r²SCAN+rVV10 run on KCs2Sb (P63/mmc) finished: theoretical least direct gap with spin-orbit coupling = 0.57 eV
r2SCAN run on WLi6N4 (P42/nmc) finished: theoretical least direct gap with spin-orbit coupling = 3.60 eV
r2SCAN run on Sn2Ga2Ca3SiO12 (I41/acd) finished: theoretical least direct gap with spin-orbit coupling = 3.82 eV
r2SCAN run on Sn2ZrO6 (P-31m) finished: theoretical least direct gap with spin-orbit coupling = 3.95 eV
r²SCAN+rVV10 run on PtAg2Br6 (R-3) finished: theoretical least direct gap with spin-orbit coupling = 1.31 eV
r2SCAN run on RuSbAs (Pmn21) finished: theoretical least direct gap with spin-orbit coupling = 0.49 eV
r2SCAN run on Al2K2Sb2O7 (P-3m1) finished: theoretical least direct gap with spin-orbit coupling = 4.04 eV
r²SCAN+rVV10 run on CaI4 (P-1) finished: theoretical least direct gap with spin-orbit coupling = 1.40 eV
r²SCAN+rVV10 run on K2PtCl6 (I4/m) finished: theoretical least direct gap with spin-orbit coupling = 1.85 eV
r²SCAN+rVV10 run on TlKRb2I4 (P2/m) finished: theoretical least direct gap with spin-orbit coupling = 3.47 eV
r²SCAN+rVV10 run on Cs2TeI6 (Fm-3m) finished: theoretical least direct gap with spin-orbit coupling = 1.52 eV
r²SCAN+rVV10 run on Ge5Te4S (Imm2) finished: theoretical least direct gap with spin-orbit coupling = 0.39 eV
r²SCAN+rVV10 run on HfCuRbTe3 (P21/m) finished: theoretical least direct gap with spin-orbit coupling = 0.13 eV
r²SCAN+rVV10 run on Sr3IBr5 (Cmmm) finished: theoretical least direct gap with spin-orbit coupling = 4.50 eV
r2SCAN run on PtSiSb (P21/c) finished: theoretical least direct gap with spin-orbit coupling = 0.49 eV
r²SCAN+rVV10 run on HgTlRbTe2 (P2/c) finished: theoretical least direct gap with spin-orbit coupling = 1.19 eV